Simulation summary

At the r2SCAN+U level, monoclinic Ti5TaO12 (C2/m) shows a stiffness coefficient c46 of 37.0 GPa.